Computed values

compound & symmetry & case & theory & result \\
\hline
CuReCl6 & C2/m & - & r²SCAN+rVV10 & electronic density of states at the Fermi level N(EF) 0.22 per eV per atom \\
Na₄H₂O₂BrCl & No. 6 & - & DFT-PBEsol & GH 10.48 GPa; Hill Young's modulus EH 27.79 GPa; highest phonon frequency at q = 0 for the cell used in the calculation 3623 cm^-1; ΔE_mix vs. P21/m Na₂HOBr and P21/m Na₂HOCl 2.679 meV/atom; νH 0.326; speed of sound (longitudinal, polycrystalline) 4.002 km/s \\
barium yttrium sulfide (BaYS₂) & No. 160 & - & r²SCAN+rVV10 & barium electric field gradient (Vzz) -13.5 ×10²¹ V/m²; (Vxx − Vyy)/Vzz at the Ba site 0.00; magnitude of the Ba quadrupole coupling constant 77.2 MHz; highest nuclear quadrupole resonance frequency of barium 38.6 MHz; yttrium electric field gradient (Vzz) 0.34 ×10²¹ V/m²; (Vxx − Vyy)/Vzz at the Y site 0.00 \\
Ir-Au-Sn compound IrAuSn₄ & - & (101) thin film, slab thickness ca. 11 Å, Miller indices {111} referred to the underlying cubic lattice & DFT-PBEsol & calculated bandgap energy 0.00 eV \\